DFT-PBEsol gives Mn3NiN in Pm-3m a cell volume (5 atoms) of 51.86 Å³ and a volume per atom of 10.37 Å³. GFN1-xTB (tight binding) predicts that cubic In4As3P in P-43m has a cell volume of 221.4 Å³ and a number of formula units Z of 1. DFT-r2SCAN predicts that hexagonal Co10Sb3 in P6_3/mmc has a cell volume (26 atoms) of 383.0 Å³. DFT-HSE06 gives KF3 in R-3m a cell volume (hexagonal axes, 12 atoms) of 262.1 Å³. DFT-PBE gives hexagonal Mg2LuCo9 in P6_3/mmc a cell volume (Z = 2) of 319.9 Å³. DFT-r2SCAN predicts that rhombohedral AcTh2O4N in R3m has a cell volume (hexagonal axes) of 390.2 Å³, a number of atoms in the cell of 24 and a volume per atom of 16.26 Å³. GFN1-xTB (tight binding) gives Nb3ReS4Se4 in P3m1 (remark: doubtful: it relaxed to a cell whose proportions differ from the given one's by over 8%) a cell volume (Z = 1) of 204.4 Å³. DFT-PBE predicts that cubic AlSb has a cell volume (Z = 4) of 240.8 Å³ and a volume per atom of 30.09 Å³. revPBE predicts that pyrochlore Sn2Ta2O7 has a cell volume (Z = 8) of 1252 Å³. GFN1-xTB (tight binding) predicts that SnSi5 in Imm2 has a cell volume of 279.1 Å³ and a number of formula units Z of 2. DFT-r2SCAN gives rhombohedral Hf4C3P in R-3m a cell volume (hexagonal axes) of 330.5 Å³ and a number of atoms in the cell of 24. DFT-r2SCAN gives monoclinic BiRuTe in P2_1/c a cell volume of 283.2 Å³ and a number of atoms in the cell of 12. DFT (LDA) gives K2Se3 in Cmc21 a cell volume (Z = 4) of 542.6 Å³. DFT-r2SCAN gives monoclinic CrCo3As4 in Pm a cell volume (8 atoms) of 113.1 Å³. PET-OMat-S (machine-learned potential) gives cubic PdCd3 in Pm-3m a cell volume of 77.32 Å³ and a number of formula units Z of 1. DFT-PBEsol predicts that CuAl2-type Fe2B has a cell volume (12 atoms) of 103.3 Å³ and a volume per atom of 8.610 Å³.